ScIr2O6 (space group P-31m) / PBEsol+DMFT at 600 K, paramagnetic / DFT+DMFT mass enhancement factor 1.51 / DMFT Sommerfeld coefficient per mole of formula units 30.6 mJ/(mol K²) / largest equal-time local moment along one axis in DMFT 1.49 μB / largest dynamically screened local magnetic moment along a single axis in the paramagnetic phase (DMFT) 0.50 μB / DMFT gap in the paramagnetic phase 0.0 eV